Calculated properties

compound & symmetry & case & theory & result \\
\hline
SrAuP & P63/mmc & - & DFT-HSE06 & theoretical energy band gap 0.00 eV \\
BaPt2Zn2 & I4/mmm & +3.38% shear strain between [100] and [001] & r2SCAN+SOC & DOS within ~0.2 eV of EF 0.371 states/eV per atom \\